Computed values

With r2SCAN meta-GGA, we obtain for Cs2RbCdH5 (space group #140) an atomic volume of 24.0 Å3/atom.
With HSE06 hybrid DFT, we obtain for a native O interstitial in O60Ga40 glass (remark: this method failed its lab check; a learned potential made the glass) a standard deviation of the (+1/0) trap level above E_V among sites of 0.49 eV, a standard deviation of the (0/-1) trap level above E_V among sites of 0.36 eV, a standard deviation of the (-1/-2) trap level above E_V among sites of 0.29 eV, a standard deviation of the (0/-2) trap level above E_V among sites of 0.32 eV and a standard deviation of the (+1/-2) trap level above E_V among sites of 0.29 eV.
Calculations on CdMn2S3 (space group #9) (transition: Curie) with HSE06 fit to orders yield a θ_CW (HSE06, fit to magnetic configurations) of -515 K.
With r2SCAN+rVV10, we obtain for VMnIrNi (space group #47) (+2% strain along the [100] axis, no transverse cell relaxation) (remark: doubtful) a D(E) averaged from about 0.2 eV below to about 0.2 eV above E_F of 0.773 states/eV per atom, an average v_F of 3.218 10⁵ m/s, a DOS spin polarization near E_F of -40.72 %, a largest atomic spin magnetic moment of 3.435 μB, a strain energy per atom of 4.290 meV per atom and a uniaxial stress (tension positive) of 5.301 GPa.
With r2SCAN + SOC, we obtain for Ti2FeCoSb2 (space group #115) a Ti orbital moment for magnetization along the c axis of -0.006 μB and a μ_orb of Ti (spins ∥ a) of -0.007 μB.
With r2SCAN meta-GGA, we obtain for BaIn2Ga2 (space group #139) a magnitude of the In quadrupole coupling constant of 186 MHz, a frequency of the uppermost In NQR line of 31.0 MHz, a V_zz(Ga) of -1.28 ×10²¹ V/m², a (V_xx − V_yy)/V_zz at the Ga site of 0.00, a magnitude of the Ga quadrupole coupling constant of 5.29 MHz and a frequency of the uppermost Ga NQR line of 2.64 MHz.
Calculations on (NH4)2Pd(C2O4)2·2H2O (space group #14) with r2SCAN+rVV10 shifted to the HSE06 gap yield a refractive index for 589 nm light polarised at an angle of 21° to the a-axis of 1.50, an index of refraction along b at a wavelength of 589 nm of 1.65 and a refractive index at 589 nm at 39° to the c axis of 1.88.
With r2SCAN meta-GGA, we obtain for Fe2TiSb (space group Fm-3m) an E_f of -0.15 eV/atom.
With r2SCAN meta-GGA, we obtain for LaScGeO5 (space group C2/c) a germanium 4s occupation number per atom of 0.5, an occupied Ge 4s band center relative to the valence band maximum of -6.62 eV, a germanium 4p occupation number per atom of 1.0, an occupied Ge 4p band center relative to the valence band maximum of -3.85 eV, an oxygen 2p occupation number per atom of 4.9 and an occupied O 2p band center relative to the valence band maximum of -1.94 eV.
With r2SCAN meta-GGA, we obtain for Ga5B3P8 (space group #160) (remark: without LO-TO splitting) a highest phonon wavenumber at q = 0 (without LO–TO splitting) of 730 cm-1.
With r2SCAN meta-GGA, we obtain for MoCu (space group Pmma) (on the lattice of MoPt) a nearest-neighbor distance averaged over all atoms of 2.653 Å and an average of the 12 shortest interatomic distances from the Cu site of 2.778 Å.
With r2SCAN meta-GGA, we obtain for Ti7Sn4 (space group #166) a rigidity modulus of 46.4 GPa, an E of 121 GPa, a negative ratio of transverse to axial strain of 0.31, a mass per unit volume of 6.37 g/cm3, a bulk modulus (K) of 103 GPa and a universal anisotropy factor A_U of 1.6.
Calculations on a Mg interstitial in monoclinic perovskite bismuth scandium oxide with r2SCAN, against HSE06's band edges yield a donor ionization energy ΔE_D from the conduction band edge of 0.93 eV and a depth of the defect's deepest level from the nearer band edge of 0.93 eV.
With r2SCAN meta-GGA, we obtain for CrNiB (space group #12) a magnitude of the Ni quadrupole coupling constant of 6.54 MHz, a frequency of the uppermost Ni NQR line of 3.32 MHz, a V_zz(B) of 0.17 ×10²¹ V/m², a (V_xx − V_yy)/V_zz at the B site of 0.83, a magnitude of the B quadrupole coupling constant of 0.163 MHz and a frequency of the uppermost B NQR line of 0.090 MHz.
With r2SCAN meta-GGA, we obtain for LiUN2 (space group #141) (for T = 600 K) a lattice thermal conductivity along the a axis within a single 100 nm grain of 3.3 W/mK, a κ_L ∥ b (within one 100 nm grain) of 3.3 W/mK and a c-axis lattice thermal conductivity of a single 100 nm grain of 3.2 W/mK.
With r2SCAN+rVV10, we obtain for a random substitutional alloy of GeS1.25Se0.75 (space group #43) an E_f of -0.35 eV/atom.
With r2SCAN meta-GGA, we obtain for ZnBeS2 (space group #115) (remark: signs depend on the cell's orientation) an ionic contribution to the Pockels coefficient r51 of 0.05 pm/V and an ionic contribution to the Pockels coefficient r13 of -0.21 pm/V.
Calculations on ZnGe3Nb2O9 (space group Cm) with r2SCAN meta-GGA yield an ε_elec from r2SCAN of 5.16.
Calculations on MnCoGe (space group #156) (for T = 600 K) with r2SCAN meta-GGA yield a median free path of the heat carriers of 5.0 nm, a median group velocity of heat-carrying phonons of 2.7 km s⁻¹ and a median τ of heat-carrying phonons of 1.7 ps.
Calculations on Cu2Ga2SeS3 (space group C2) (at 300 K) with r2SCAN meta-GGA yield an upper cut-off frequency enclosing 50% of the integrated spectral thermal conductivity κ(ω) for 100 nm grains of 53 cm-1 and an upper cut-off frequency enclosing 90% of the integrated spectral thermal conductivity κ(ω) for 100 nm grains of 109 cm-1.
Calculations on KAl2(PO4)2F·4H2O (space group Pba2) with r2SCAN+rVV10 yield a magnetic moment of 0.00 Bohr magnetons per atom.
Calculations on SnTeSe4 (space group #10) (for T = 600 K) with r2SCAN+rVV10 yield an upper cut-off frequency enclosing 50% of the integrated spectral thermal conductivity κ(ω) for 100 nm grains of 42 cm-1 and an upper cut-off frequency enclosing 90% of the integrated spectral thermal conductivity κ(ω) for 100 nm grains of 115 cm-1.
Calculations on In2O3–SnO2–ZnO glass (21.2 mol% In2O3, 40 mol% SnO2, 38.8 mol% ZnO) with r2SCAN+rVV10 (remark: a learned potential made the glass) yield a mass density ρ_m of 6.463 g/cm3, an E of 110.777 GPa, an average number of nearest neighbors per cation of 5.279, a mean nearest-neighbour bond distance of 2.077 Å and a formation energy of -1.714 eV/atom.
With r2SCAN meta-GGA, we obtain for the Mössbauer signal from 193Ir nuclei in Sr3Ir4Ga2 (space group #12) an average isomer shift relative to Ir metal of 1.08 mm/s.